Computed values

- CaSc2Sn2 in P4mm: DFT-PBEsol unit cell volume 170.1 Å³, number of formula units Z 1, volume per atom 34.02 Å³
- Cu2MnTe4Zr in No. 42: BEEF-vdW unit cell volume 979.9 Å³, number of atoms in the cell 32
- hafnium silicon selenide in No. 139: r2SCAN+rVV10 unit cell volume (Z = 4) 230.5 Å³
- TaTi3Co12 in Immm: DFT (r2SCAN) (remark: doubtful) unit cell volume 382.1 Å³, number of atoms in the cell 32
- barium zinc fluoride in No. 36: SevenNet-0 (machine-learned potential) unit cell volume (24 atoms) 378.0 Å³
- AgLi2Na in No. 123: DFT (LDA) unit cell volume 76.56 Å³, number of atoms in the cell 4, volume per atom 19.14 Å³
- As3Cd2CsMg2 in No. 115: WC unit cell volume (8 atoms) 212.4 Å³
- La2STeH2 in P-3m1: PET-OMAD-S (machine-learned potential) unit cell volume 117.8 Å³, number of formula units Z 1
- As2CdSn2 in No. 166: DFT (r2SCAN) unit cell volume (hexagonal axes, 15 atoms) 370.2 Å³
- Mo3Nb4Ru in No. 123: N12 unit cell volume (8 atoms) 129.9 Å³, volume per atom 16.24 Å³
- L10 RhV: DFT (r2SCAN) unit cell volume 26.89 Å³, number of formula units Z 1, volume per atom 13.44 Å³
- CsCl-type InRh in No. 221: DFT-PBE unit cell volume (2 atoms) 34.28 Å³
- Ca2MgS3 in No. 71: DFT (r2SCAN) unit cell volume (Z = 2) 255.7 Å³
- Au6Bi2Ca in No. 156: DFT (r2SCAN) unit cell volume 385.2 Å³, number of atoms in the cell 18, volume per atom 21.40 Å³
- Hf2N2Nb in No. 160: PET-OMAD-S (machine-learned potential) unit cell volume (hexagonal axes) 196.3 Å³, number of atoms in the cell 15
- AlAu in No. 221: DFT (LDA) unit cell volume 31.25 Å³, number of formula units Z 1